Fe<sub>3</sub>O<sub>12</sub>Sr<sub>4</sub>Zn (space group Im-3m)
functional: r²SCAN+U
volume magnetization μ<sub>0M</sub>: 0.56 T
electron spin polarisation at ε<sub>F</sub>: -40 %

AgSnZn<sub>4</sub> (space group F-43m)
functional: r²SCAN
remark: metallic, and in good metals electrons carry most of the heat
ratio of bulk modulus to shear modulus: 10.5
longitudinal acoustic velocity: 3.30 km/s
transverse speed of sound: 0.96 km/s
average sound speed v<sub>avg</sub>: 1.09 km/s
Debye temperature: 127 K
minimum lattice thermal conductivity: 0.44 W/(m K)

Ga<sub>4</sub>MgPt<sub>2</sub>Y (space group Amm2)
functional: r²SCAN
reflectivity (450 nm): 49 %
reflectivity (550 nm): 55 %
reflectivity (633 nm): 54 %
reflectivity (650 nm): 54 %

ordered SrHg<sub>1.5</sub>Zn<sub>0.5</sub>Ga<sub>2</sub> (space group P-4m2)
functional: PET-OMat-S (machine-learned potential)
heat of formation: -0.32 eV atom⁻¹

NH4PH2Se2 (space group Cmme)
functional: r²SCAN+rVV10 shifted to the HSE06 gap
RI (long-wavelength limit): 2.09
electronic contribution to the dielectric constant: 4.39
RI at 589 nm: 2.23
static electronic birefringence: 0.637
birefringence at 589 nm: 0.836
photon energy hν at the 1 per micron onset of direct absorption: 2.92 eV

F<sub>8</sub>NaRb<sub>2</sub>U (space group I-4m2)
functional: r²SCAN+U
formation energy relative to the convex hull: 44 meV per atom
density: 4.63 g/cc

CuSe<sub>4</sub>SrTe<sub>2</sub> (space group I-42m)
functional: r²SCAN+rVV10
mean Bader atomic volume of strontium: 20.4 Å³
mean Bader atomic volume of copper: 14.5 Å³
mean Bader atomic volume of tellurium: 28.6 Å³
mean Bader atomic volume of selenium: 29.1 Å³

C<sub>12</sub>H<sub>14</sub>Cl<sub>2</sub>O<sub>5</sub>S (space group P-1)
functional: r²SCAN+rVV10
3p orbital population per S atom (occupied states): 2.7
DOS-weighted average of E − E<sub>VBM</sub> over occupied S 3p states: -4.90 eV
3p orbital population per Cl atom (occupied states): 5.1
DOS-weighted average of E − E<sub>VBM</sub> over occupied Cl 3p states: -3.21 eV

corundum-type Mg<sub>4</sub>O<sub>9</sub>Ta<sub>2</sub>
functional: the Bethe-Salpeter equation (on r²SCAN's bands)
E<sub>b</sub>^BSE (lowest singlet exciton): 1.233 eV
singlet–triplet energy gap ΔE<sub>ST</sub>: 192.0 meV
polarization-maximized oscillator strength of the lowest bright excitonic transition: 0.2 per nm³
total oscillator strength of the lowest bright exciton: 0.12 per nm³
offset above S<sub>1</sub> of the lowest singlet exciton that is not optically dark: 25 meV
energy of the first bright exciton relative to the lowest singlet exciton: 140 meV

Ta3NbCo8Ga4 (space group Pm-3m)
functional: GGA-PBEsol
heat of formation: -0.38 eV atom⁻¹

Cl<sub>6</sub>HgScTl (space group P-31c)
functional: r²SCAN+rVV10
V/N: 29.1 A^3/atom

MoSe<sub>2</sub> (space group P-6m2)
functional: r²SCAN and r²SCAN+rVV10
ordinary index of refraction n<sub>o</sub> (E ⊥ c): 3.808
n (E ∥ c): 2.141
measured: MoSe2 (2H, P63/mmc): refractive index = 4.22 (single crystal, in the basal plane, 77 K, long-wavelength limit, n-type); MoSe2 (P63/mmc): refractive index = 4.22